Calculated properties

Compound, Symmetry, Method, Remark, Result
tetragonal Ag2MgSnTe4, I-42m, HSE06 + SOC, -, undoped Seebeck coefficient with scattering by density of states (600 K) -525 μV/K; undoped Seebeck coefficient with scattering by density of states (900 K) -340 μV/K
B2 TiOs, -, r2SCAN + SOC, "The undoped crystal's own electrons and holes change the coefficient by 10 μV/K or more up to 10²¹ per cm³ at 300 K, up to 10²¹ at 600 K and up to 10²¹ at 900 K, and the second set's often at heavier doping and lower temperature too. Those values hang on the overlap, and on giving electrons and holes the same relaxation time. HSE06 gives these bands no gap", undoped Seebeck coefficient with scattering by density of states (300 K) 2 μV/K; undoped Seebeck coefficient with scattering by density of states (600 K) 4 μV/K; undoped Seebeck coefficient with scattering by density of states (900 K) 5 μV/K
tetragonal Ca2ZnSbN, P4/mmm, r2SCAN + SOC, "The undoped crystal's own electrons and holes change the coefficient by 10 μV/K or more up to 10²¹ per cm³ at 300 K, up to 10²¹ at 600 K and up to 10²¹ at 900 K, and the second set's often at heavier doping and lower temperature too. Those values hang on the overlap, and on giving electrons and holes the same relaxation time. r2SCAN can close a real gap. HSE06 gives these bands no gap", undoped Seebeck coefficient with scattering by density of states (300 K) -14 μV/K; undoped Seebeck coefficient with scattering by density of states (600 K) -30 μV/K; undoped Seebeck coefficient with scattering by density of states (900 K) -34 μV/K
cubic TiRuRhAl, F-43m, HSE06 + SOC, -, undoped Seebeck coefficient with scattering by density of states (300 K) 693 μV/K; undoped Seebeck coefficient with scattering by density of states (600 K) 357 μV/K; undoped Seebeck coefficient with scattering by density of states (900 K) 256 μV/K
triclinic C7H9N2NaO6, P-1, r2SCAN + SOC, "The undoped crystal's own electrons and holes change the coefficient by 10 μV/K or more up to 10¹⁸ per cm³ at 900 K, and the second set's often at heavier doping and lower temperature too. Those values hang on the gap, and on giving electrons and holes the same relaxation time. r2SCAN usually makes a gap too narrow. HSE06 gives these bands a gap of 2.17 eV; The holes are so heavy that they may hop rather than move in bands, which the calculation assumes", undoped Seebeck coefficient with scattering by density of states (900 K) 864 μV/K
B20 PtAl, P213, r2SCAN + SOC, "The undoped crystal's own electrons and holes change the coefficient by 10 μV/K or more up to 10²¹ per cm³ at 300 K, up to 10²¹ at 600 K and up to 10²¹ at 900 K, and the second set's often at heavier doping and lower temperature too. Those values hang on the overlap, and on giving electrons and holes the same relaxation time. HSE06 gives these bands no gap", undoped Seebeck coefficient with scattering by density of states (300 K) -32 μV/K; undoped Seebeck coefficient with scattering by density of states (600 K) -41 μV/K; undoped Seebeck coefficient with scattering by density of states (900 K) -47 μV/K
tetragonal MgInGaTe4, I-4, r2SCAN + SOC, -, undoped Seebeck coefficient with scattering by density of states (900 K) -39 μV/K
RuP3, P-1, r2SCAN + SOC, "The undoped crystal's own electrons and holes change the coefficient by 10 μV/K or more up to 10¹⁸ per cm³ at 900 K, and the second set's often at heavier doping and lower temperature too. Those values hang on the gap, and on giving electrons and holes the same relaxation time. r2SCAN usually makes a gap too narrow. HSE06 gives these bands a gap of 1.91 eV", undoped Seebeck coefficient with scattering by density of states (600 K) -699 μV/K; undoped Seebeck coefficient with scattering by density of states (900 K) -473 μV/K
hexagonal CdTe (cadmium(II) telluride), P6422, HSE06 + SOC, -, undoped Seebeck coefficient with scattering by density of states (600 K) -667 μV/K; undoped Seebeck coefficient with scattering by density of states (900 K) -440 μV/K
tetragonal Sr2CaBN3, P4/mmm, r2SCAN + SOC, -, undoped Seebeck coefficient with scattering by density of states (900 K) -670 μV/K
hexagonal WAl5, P6322, HSE06 + SOC, -, undoped Seebeck coefficient with scattering by density of states (600 K) 24 μV/K; undoped Seebeck coefficient with scattering by density of states (900 K) 28 μV/K
chalcopyrite CuBSe2, -, r2SCAN + SOC, -, undoped Seebeck coefficient with scattering by density of states (900 K) -552 μV/K
LiSr2NH2, Pnma, r2SCAN + SOC, "The holes are so heavy that they may hop rather than move in bands, which the calculation assumes", undoped Seebeck coefficient with scattering by density of states (900 K) -997 μV/K
orthorhombic BaYAgTeSe2, Cmcm, r2SCAN + SOC, -, undoped Seebeck coefficient with scattering by density of states (600 K) 261 μV/K; undoped Seebeck coefficient with scattering by density of states (900 K) 83 μV/K
Na2Cu4S3, C2/m, r2SCAN + SOC, "The undoped crystal's own electrons and holes change the coefficient by 10 μV/K or more up to 10¹⁹ per cm³ at 300 K, up to 10²⁰ at 600 K and up to 10²⁰ at 900 K, and the second set's often at heavier doping and lower temperature too. Those values hang on the gap, and on giving electrons and holes the same relaxation time. r2SCAN usually makes a gap too narrow. HSE06 gives these bands a gap of 0.78 eV", undoped Seebeck coefficient with scattering by density of states (300 K) -154 μV/K; undoped Seebeck coefficient with scattering by density of states (600 K) -59 μV/K; undoped Seebeck coefficient with scattering by density of states (900 K) -13 μV/K
monoclinic CaBi4S7, Cm, HSE06 + SOC, -, undoped Seebeck coefficient with scattering by density of states (600 K) -637 μV/K; undoped Seebeck coefficient with scattering by density of states (900 K) -524 μV/K
orthorhombic BaLaAuTe2Se, Cmcm, r2SCAN + SOC, "The undoped crystal's own electrons and holes change the coefficient by 10 μV/K or more up to 10¹⁸ per cm³ at 900 K, and the second set's often at heavier doping and lower temperature too. Those values hang on the gap, and on giving electrons and holes the same relaxation time. r2SCAN usually makes a gap too narrow. HSE06 gives these bands a gap of 1.31 eV", undoped Seebeck coefficient with scattering by density of states (600 K) 283 μV/K; undoped Seebeck coefficient with scattering by density of states (900 K) 103 μV/K
tetragonal CuN3 (cuprous azide), I41/amd, r2SCAN + SOC, "The undoped crystal's own electrons and holes change the coefficient by 10 μV/K or more up to 10¹⁸ per cm³ at 900 K, and the second set's often at heavier doping and lower temperature too. Those values hang on the gap, and on giving electrons and holes the same relaxation time. r2SCAN usually makes a gap too narrow. HSE06 gives these bands a gap of 2.03 eV", undoped Seebeck coefficient with scattering by density of states (600 K) -450 μV/K; undoped Seebeck coefficient with scattering by density of states (900 K) -195 μV/K
AuInSnSe3, Cmcm, HSE06 + SOC, -, undoped Seebeck coefficient with scattering by density of states (300 K) 349 μV/K; undoped Seebeck coefficient with scattering by density of states (600 K) 190 μV/K; undoped Seebeck coefficient with scattering by density of states (900 K) 160 μV/K
β-gold monoselenide, -, HSE06 + SOC, -, undoped Seebeck coefficient with scattering by density of states (300 K) -123 μV/K; undoped Seebeck coefficient with scattering by density of states (600 K) -134 μV/K; undoped Seebeck coefficient with scattering by density of states (900 K) -126 μV/K
tetragonal BaGe2P2, P42mc, r2SCAN + SOC, "The undoped crystal's own electrons and holes change the coefficient by 10 μV/K or more up to 10¹⁸ per cm³ at 900 K, and the second set's often at heavier doping and lower temperature too. Those values hang on the gap, and on giving electrons and holes the same relaxation time. r2SCAN usually makes a gap too narrow. HSE06 gives these bands a gap of 1.25 eV", undoped Seebeck coefficient with scattering by density of states (600 K) 488 μV/K; undoped Seebeck coefficient with scattering by density of states (900 K) 321 μV/K
orthorhombic Mg3WN3, Cmcm, r2SCAN + SOC, "The undoped crystal's own electrons and holes change the coefficient by 10 μV/K or more up to 10²⁰ per cm³ at 300 K, up to 10²⁰ at 600 K and up to 10²¹ at 900 K, and the second set's often at heavier doping and lower temperature too. Those values, of which some even have their sign reversed, hang on the overlap, and on giving electrons and holes the same relaxation time. r2SCAN can close a real gap", undoped Seebeck coefficient with scattering by density of states (300 K) -2 μV/K; undoped Seebeck coefficient with scattering by density of states (600 K) -7 μV/K; undoped Seebeck coefficient with scattering by density of states (900 K) -10 μV/K
hexagonal In4Se3S, P63mc, r2SCAN + SOC, "The undoped crystal's own electrons and holes change the coefficient by 10 μV/K or more up to 10¹⁸ per cm³ at 900 K, and the second set's often at heavier doping and lower temperature too. Those values hang on the gap, and on giving electrons and holes the same relaxation time. r2SCAN usually makes a gap too narrow. HSE06 gives these bands a gap of 1.25 eV", undoped Seebeck coefficient with scattering by density of states (600 K) -750 μV/K; undoped Seebeck coefficient with scattering by density of states (900 K) -507 μV/K
orthorhombic Sr2CdAs2, Cmc21, HSE06 + SOC, -, undoped Seebeck coefficient with scattering by density of states (600 K) -985 μV/K; undoped Seebeck coefficient with scattering by density of states (900 K) -668 μV/K